Simulation summary

## K2Cu2MgCl6 [C2/m]
r2SCAN+rVV10 results
cell volume: 525.1 Å³
number of formula units Z: 2
volume per atom: 23.87 Å³

## HfZrS₂Se₂ [Cm]
rVV10 results
unit cell volume: 292.7 Å³
number of atoms in the cell: 12
volume per atom: 24.40 Å³

## molybdenum(VI) oxide [Cm]
r2SCAN+rVV10 results
unit cell volume (Z = 2): 125.8 Å³

## 2H-silicon carbide [P6₃mc]
DFT-PBE results
conventional cell volume (4 atoms): 41.96 Å³

## NaLi₂F₃ [Immm]
DFT-r2SCAN results
unit-cell volume: 117.2 Å³
number of formula units Z: 2
volume per atom: 9.767 Å³

## LiBiTi₂O₆ [R3]
DFT-PBEsol results
unit cell volume (hexagonal axes, 30 atoms): 338.3 Å³

## MgNi₂In [P4/mmm]
DFT-HSE06 results
unit cell volume (4 atoms): 57.71 Å³

## LaCrTeO₆ [P3̄1m]
MACE-MPA-0 (machine-learned potential) results
unit-cell volume (18 atoms): 260.2 Å³

## Li2Ga3 [I41/amd]
DFT-r2SCAN results
cell volume (Z = 4): 329.6 Å³
volume per atom: 16.48 Å³

## SrGa₂P₂ [P6₃/mmc]
DFT-r2SCAN results
cell volume V: 223.9 Å³
number of formula units Z: 2
volume per atom: 22.39 Å³

## Pt2Mo-type VNi₂
DFT-r2SCAN results
volume of the unit cell: 66.54 Å³
number of formula units Z: 2

## In2CuAu [Amm2]
HISS results
remark: doubtful: it relaxed to a cell whose proportions differ from the given one's by over 8%
volume of the conventional unit cell: 156.4 Å³
number of atoms in the cell: 8

## Ta₄BC [P4/mbm]
PET-OMat-S (machine-learned potential) results
conventional cell volume (Z = 4): 323.1 Å³
volume per atom: 13.46 Å³

## Pt2PdGe4 [R-3m]
DFT-r2SCAN results
unit cell volume (hexagonal axes): 369.3 Å³
number of formula units Z: 3

## CrCu₅ [C2/m]
optB88-vdW results
cell volume V (Z = 2): 146.4 Å³

## Ga5PBi2Sb2 [R3m]
r2SCAN+D4 results
unit cell volume (hexagonal axes, 30 atoms): 836.5 Å³
volume per atom: 27.88 Å³

## Ag₇Al₃ [P1̄]
DFT-PBEsol results
unit cell volume (10 atoms): 161.4 Å³

## AuAg [Pmmn]
DFT-PBEsol results
unit cell volume (4 atoms): 67.12 Å³
volume per atom: 16.78 Å³

## plutonium dodecaboride [Fm3̄m]
PET-OMat-S (machine-learned potential) results
volume of the unit cell: 416.1 Å³
number of formula units Z: 4

## SrPd₂AuGe [P4/nmm]
DFT-r2SCAN results
unit cell volume (Z = 2): 202.5 Å³
volume per atom: 20.25 Å³

## ZrV₂C [Cmcm]
SevenNet-0 (machine-learned potential) results
remark: doubtful: it relaxed to a cell whose proportions differ from the given one's by over 8%
volume of the conventional unit cell: 213.7 Å³
number of formula units Z: 4

## Rb₂SCl₄ [I4/mmm]
DFT-HSE06 results
unit-cell volume: 473.1 Å³
number of formula units Z: 2

## GaBAs₂ [R3m]
DFT-r2SCAN results
volume of the unit cell (hexagonal axes): 434.8 Å³
number of formula units Z: 6

## Ti₃Co₄Cu [P4/mmm]
DFT-r2SCAN results
unit cell volume: 101.8 Å³
number of atoms in the cell: 8